Computed values

Crystal, Symmetry, Theory, Remark, Result
Ba3Sr2Pd, Immm, DFT-r2SCAN, -, elastic constant (C44) 8.7 GPa; elastic constant (C55) 2.8 GPa; elastic constant (C66) 9.1 GPa
Mg3Ag2Zn2P4, P-3m1, DFT-r2SCAN, elastically unstable, elastic constant (C11) 84.1 GPa; elastic constant (C12) 131 GPa; elastic constant (C13) 38.6 GPa; elastic constant (C33) 105 GPa; elastic constant (C44) 6.7 GPa; elastic constant (C14) 2.3 GPa